When the (100) Ba2BiZrO6 surface (P-1, No. 2) (terminated by a half layer of Bi, with O beneath) is calculated with DFT-r2SCAN, the work function Φ is 3.00 eV.
When the (001) surface of Ba4Y2Cu6O13 (Pmmm) (ending in 2 Cu over 4 O) is calculated with DFT-r2SCAN, the work function Φ is 5.70 eV.
We ran r2SCAN+rVV10 on the (10-1) Na6LiBa2 surface (C2/m, No. 12) and found that its work function Φ is 2.60 eV.
We ran DFT-r2SCAN on the (310) V8Mn surface (I4/mmm, No. 139) (terminated by a half layer of V2Mn, with 3 V beneath) and found that its work function Φ is 3.75 eV.
When the (100) NiSi64 surface (P-43m, No. 215) (terminated by 8 Si, with 8 Si, 8 Si, 8 Si, 8 Si, 8 Si and NiSi8 beneath) is calculated with DFT-r2SCAN, the work function Φ is 5.30 eV.
We ran DFT-r2SCAN on the (101) TiBi2 surface (Fddd, No. 70) and found that its work function Φ is 4.17 eV.
We ran DFT-PBEsol on the (100) NbRhAs2 surface (Pnma, No. 62) (d_slab = 8.5 Å) and found that its work function Φ is 4.69 eV.
We ran DFT-r2SCAN on the (210) SrZn11 surface (I41/amd, No. 141) (Zn-terminated, with 3 Zn beneath) and found that its work function Φ is 3.71 eV.
We ran MS0 on the (10-10) ScHfP2 surface (R-3m, No. 166) (d_slab = 4.2 Å) and found that its work function Φ is 3.87 eV.
When the (110) surface of TiMoN (I41md) (5.9 Å film) is calculated with DFT (LDA), the work function Φ is 3.84 eV.
We ran DFT-r2SCAN on the (100) surface of Co2FeAl (P4/mmm) (ending in FeAl over 2 Co) and found that its work function Φ is 3.83 eV.
We ran vdW-DF-C09 on the (101) facet of CoSn2 (cobalt distannide) (I4/mcm, No. 140) (d_slab = 4.1 Å) and found that its work function Φ is 4.30 eV.